W2CAl (space group R-3m)
functional: PBEsol
calculated electronic band gap: 0.00 eV

CdAl2 (space group P-3m1)
functional: PBEsol
elastic stiffness constant C13: 57.22 GPa
elastic stiffness constant C33: 87.44 GPa
elastic stiffness constant C44: 11.80 GPa
isotropic Poisson ratio (VRH): 0.401
longitudinal wave speed c_L in a polycrystal: 4.273 km/s
transverse sound velocity v_t of the polycrystalline aggregate: 1.740 km/s

barium disilicate (BaSi₂O₅) (space group Pmn2₁)
functional: HSE06
calculated minimum vertical gap between the valence and conduction bands: 6.80 eV

copper cadmium fluoride CuCdF₄ (space group R-3)
functional: PBE
formation energy per atom: -1.80 eV per atom

MoTe2 (space group P21/m), sheet, 1 layer
functional: PBE+D3(BJ)
cleavage energy E_cl: 0.58 J m⁻²

BAlP₂ (space group P3m1)
functional: PBEsol
polycrystalline shear modulus in the Voigt-Reuss-Hill approximation: 71.38 GPa
Young's modulus (Voigt–Reuss–Hill average): 175.6 GPa
elastic stiffness constant C11: 200.6 GPa
elastic stiffness constant C12: 49.24 GPa
elastic stiffness constant C13: 46.51 GPa

barium oxychloride (Ba₄OCl₆) (space group P6₃mc)
functional: r²SCAN+rVV10
remark: without LO-TO splitting
highest-frequency Γ mode without LO–TO splitting: 342 1/cm

Na₂SiAs₂ (space group Ibam), temperature: 300
functional: Boltzmann equation in PET-OMAD, on a structure that the potential relaxed and DFT didn't
wave-like tunneling fraction of κ_L at 300 K from the Boltzmann transport equation with a machine learning potential: 16 %
MLIP-BTE ratio of four-phonon to total scattering for heat-conducting modes at T = 300 K: 21 %
cutoff MFP giving half of the total lattice thermal conductivity at 300 K by the BTE with a machine-learned force field: 9.9 nm

ordered Sn₀.₅Ge₀.₅Sb₂Se₄ (space group C2/m), atomically thin sheet, 1 layer
functional: rVV10
cleavage energy E_cl: 0.40 J m⁻²

ordered Mg₀.₅Zn₀.₅Se (space group Cm)
functional: GLLB-SC
electron band mass: 0.19 m₀

TaWN (space group P3m1)
functional: PET-OMat-S (machine-learned potential)
mean atomic volume: 13.0 A^3/atom

TiSi3C4 (space group P3m1)
functional: PBEsol
Debye temperature (elastic): 774.1 K

manganese vanadium fluoride Mn₂VF₆ (space group P4₂/mnm)
functional: r²SCAN+U+rVV10
highest magnetic moment on any atom: 4.25 μB
magnetization: 0.00 T
energy advantage of parallel spin alignment over the best alternative arrangement: -13 meV per magnetic atom

Rh₃Sn₄ intermetallic (space group I4₁/a)
functional: r2SCAN
current spin polarization (I_maj − I_min)/(I_maj + I_min): 0.0 %
minimum plasma energy ħω_p over all directions: 2.55 eV
plasma frequency maximized over polarization directions: 3.01 eV
bulk resistivity times mean free path, ρ_0λ: 22.5 10⁻¹⁶ Ω m²
ρ × λ (best axis): 21.1 10⁻¹⁶ Ω m²
ρλ figure of merit along the least favorable axis: 25.9 10⁻¹⁶ Ω m²

Na₃GdO₂(O₂) (space group P6₃/mmc)
functional: r2SCAN
ρ: 4.58 g/cm^3
energy above the convex hull of competing phases: 34 meV atom⁻¹
cohesive energy E_c: 4.37 eV per atom

ordered Mg₀.₂₅Zn₀.₇₅O (space group P3m1), -2.4% biaxial strain in the (11-20) plane
functional: PET-OMat-S (machine-learned potential)
lowest ω_opt(Γ) (< 0 if imaginary): 71.37 1/cm